Simulation summary

Calculations on the (331) surface of K2Te (Fm-3m) (ending in K over Te, from the bulk band edges) with HSE06 yield a surface electron affinity of 1.5 eV.
Calculations on Cu2ZnSnSeS3 (P1) with r²SCAN (remark: signs depend on the cell's orientation) yield a piezoelectric strain coefficient (d11) of 0.1 pC/N, a piezoelectric strain coefficient (d12) of -0.2 pC/N, a piezoelectric strain coefficient (d13) of 0.1 pC/N, a piezoelectric strain coefficient (d14) of 2.6 pC/N, a piezoelectric strain coefficient (d15) of -0.9 pC/N and a piezoelectric strain coefficient (d16) of -0.9 pC/N.
With r2SCAN shifted to the HSE06 gap, we obtain for Rb6CrF12 (P-1) a refractive index at 589 nm (at 31° from a) of 1.44 and a refractive index at 589 nm (at 41° from b) of 1.54.
Calculations on CdSbP (C2) with r2SCAN+rVV10 yield a volume of 26 Å³/atom.